Calculated properties

| crystal | symmetry | theory | remark | result |
|---|---|---|---|---|
| YRhO3 | Pnma | r2SCAN | - | net moment per formula unit 0.00 μB |
| CaCd2Cl6 | Pnnm | r2SCAN | - | total magnetic moment 0.00 μB per formula unit |
| Np2AsP | P4/mmm | HSE06 | another spin order may be lower | net magnetic moment 7.82 μB/formula unit |
| GdCrOSe2 | C2/m | r2SCAN | - | M_tot 0.00 μB per formula unit |
| Li2TiS3 | C2/m | r2SCAN | - | total magnetic moment per formula unit 0.00 μB |
| AgNb14O36 | Immm | r2SCAN | - | total magnetization per formula unit 0.96 Bohr magnetons |
| Ti2MnSe4S2 | C2/m | r2SCAN+rVV10 | another spin order may be lower | total magnetic moment per formula unit 3.04 μB |
| BaTaO2N | Pmc2_1 | r2SCAN | - | net magnetic moment 0.00 μB per formula unit |
| LaCuNb2O7Cl | P4/mmm | PBEsol+SOC | other calculations of this phase find no net moment | magnetic moment 0.55 μB/formula unit |
| rock-salt CoO | Fm-3m | MVS | other calculations of this phase find no net moment | total magnetic moment per formula unit 3.0 μB |
| Na4LiMnOF5 | R3m | r2SCAN+U | - | net moment per formula unit 0.00 μB |
| PbVTe3 | Cmcm | PBE | - | net magnetic moment 0.00 μB per formula unit |